{"compound": "CsAuPb2", "space_group": "Cmcm", "method": "DFT-r2SCAN", "distance to the convex hull [meV per atom]": 0.0, "E_coh per atom [eV atom⁻¹]": 2.75, "N(EF) [per eV per atom]": 0.25, "γ_band [mJ/(mol K²)]": 2.40, "crystal density [g/cm^3]": 8.81, "ΔEf with SOC [eV atom⁻¹]": -0.312}
{"compound": "Nb3Ga2", "space_group": "P4/mbm, #127", "method": "DFT-r2SCAN", "vibrational entropy at 50 K [J/(mol K)]": 8.0, "vibrational entropy at 100 K [J/(mol K)]": 39.5, "vibrational entropy at 200 K [J/(mol K)]": 101.0, "vibrational entropy at 298 K [J/(mol K)]": 145.0, "vibrational entropy at 600 K [J/(mol K)]": 228.5, "vibrational entropy at 1000 K [J/(mol K)]": 291.5}
{"compound": "Rh2CoPtAl4", "space_group": "R-3m, #166", "method": "PBEsol+DMFT", "electronic specific-heat coefficient γ [mJ/(mol K²)]": 28.696}
{"compound": "ZrFeP", "space_group": "P-62m, #189", "system": "double counting: fixed, bands: pbesol, kelvin: 600", "method": "PBEsol+DMFT at 600 K with a fixed double counting", "magnetic-ion character at the poorer band edge in DMFT, set to 0 if gapless or if a wide band determines the gap [%]": 0.00, "electronic heat capacity coefficient by DMFT [mJ/(mol K²)]": 41.4}